{"formula": "LiEuAlF6", "sg": "P-31c, No. 163", "xc": "DFT-r2SCAN", "remark": "the magnetic order is undecided", "magnetic moment per atom [Bohr magnetons per atom]": 0.78}
{"formula": "Eu3Rh8B6", "sg": "Fmmm, No. 69", "xc": "DFT-r2SCAN", "magnetic moment per atom [Bohr magnetons per atom]": 1.19}
{"formula": "NaHfSe2", "sg": "P-3m1, No. 164", "xc": "DFT-r2SCAN", "magnetic moment per atom [Bohr magnetons per atom]": 0.00}
{"formula": "InSi2SCl", "sg": "P3m1, No. 156", "xc": "vdW-DF3-opt2", "magnetic moment per atom [Bohr magnetons per atom]": 0.00}
{"formula": "ThPt2Si2", "sg": "I4/mmm, No. 139", "xc": "DFT-r2SCAN", "magnetic moment per atom [Bohr magnetons per atom]": 0.00}
{"formula": "CsAlGeSe4", "sg": "I222, No. 23", "xc": "DFT-PBE", "magnetic moment per atom [Bohr magnetons per atom]": 0.00}
{"formula": "Eu3SbBr3", "sg": "Pm-3m, No. 221", "xc": "DFT-r2SCAN", "magnetic moment per atom [Bohr magnetons per atom]": 3.00}
{"formula": "K2Ag2HfS4", "sg": "C222", "xc": "r2SCAN+rVV10", "magnetic moment per atom [Bohr magnetons per atom]": 0.00}
{"formula": "CrTcI7", "sg": "P42/m", "xc": "r2SCAN+rVV10", "magnetic moment per atom [Bohr magnetons per atom]": 0.00}
{"formula": "Ba2BiH", "sg": "I4/mmm, No. 139", "xc": "r2SCAN+rVV10", "magnetic moment per atom [Bohr magnetons per atom]": 0.00}
{"formula": "RbZnP3O9", "sg": "R32, No. 155", "xc": "DFT-r2SCAN", "magnetic moment per atom [Bohr magnetons per atom]": 0.00}
{"formula": "Cd(OH)Br", "sg": "C2/m", "xc": "r2SCAN+rVV10", "magnetic moment per atom [Bohr magnetons per atom]": 0.00}